r2SCAN+U gives LiTlMoF$_6$ [#5] a sizes of spin moments (with spin-orbit coupling, Mo) of 1.09 μB and a net spin moment (with spin-orbit coupling) of 2.00 μB per formula unit.

r2SCAN+U gives LuPu$_2$O$_4$ [#227] a sizes of spin moments (with spin-orbit coupling, Pu) of 4.51 μB and a net spin moment (with spin-orbit coupling) of 10.71 μB per formula unit.